With r2SCAN+rVV10, we obtain for Bi$_{4}$As$_{2}$S$_{3}$ [R$\bar{3}$m] a volume of the unit cell (hexagonal axes, 27 atoms) of 755.5 Å³.
With PBEsol, we obtain for SnGeSi2O8 [Cmm2] a volume of the conventional unit cell of 221.9 Å³ and a number of formula units Z of 2.